HfSnO4 (I41md) was studied in PET-OMAD-S (machine-learned potential), where its unit cell volume (24 atoms) equals 295.4 Å³ and its volume per atom equals 12.31 Å³. Within LDA, SrLaPt2P2 (P-3m1) is found to have a unit cell volume (6 atoms) of 123.9 Å³. Ho3Fe2Ni7 (R-3m) was studied in r2SCAN, where its conventional cell volume (hexagonal axes) equals 513.7 Å³ and its number of formula units Z equals 3. Within r2SCAN, TiCo2Al (P4/mmm) (remark: doubtful) is found to have a conventional cell volume of 196.7 Å³, a number of atoms in the cell of 16 and a volume per atom of 12.29 Å³.